Calculated properties

[r²SCAN] ThNiAl (space group P31m): unit-cell parameter a = 7.024 angstrom, unit-cell parameter c = 4.073 angstrom